Simulation summary

[rev-vdW-DF2] BaPtBr4 (I4/mcm): unit cell volume (Z = 4) = 777.6 Å³, volume per atom = 32.40 Å³
[GGA-PBEsol] Pb5CdSn2Te8 (Cm): volume of the conventional unit cell = 1017 Å³, number of formula units Z = 2
[GGA-PBEsol] AgIn5S4Se4 (P-42m): unit cell volume = 369.9 Å³, number of atoms in the cell = 14, volume per atom = 26.42 Å³
[r²SCAN] Sc6Ga2O (P21/c): unit cell volume = 342.9 Å³, number of formula units Z = 2, volume per atom = 19.05 Å³
[r²SCAN] Pb5Sn2Se2Te5 (R3m): unit-cell volume (hexagonal axes) = 1367 Å³, number of formula units Z = 3
[r2SCAN+rVV10] CsDyZnS3 (Cmcm): conventional cell volume (24 atoms) = 638.4 Å³
[r2SCAN+U] YBiCr2O8 (F222): volume of the unit cell (Z = 4) = 655.7 Å³
[r²SCAN] MnSi3P5 (P1): unit cell volume (9 atoms) = 142.7 Å³
[r2SCAN+rVV10] BiRhSe (P213): unit cell volume (Z = 4) = 251.5 Å³, volume per atom = 20.96 Å³
[GGA-PBEsol] TiMoN (I-4m2): volume of the unit cell = 140.5 Å³, number of atoms in the cell = 12
[r2SCAN+rVV10] Na6Zn(SO4)4·2H2O (P-1): unit cell volume (33 atoms) = 362.0 Å³, volume per atom = 10.97 Å³
[r²SCAN] Sc3MnCu2 (P4/mmm): conventional cell volume (6 atoms) = 106.7 Å³, volume per atom = 17.78 Å³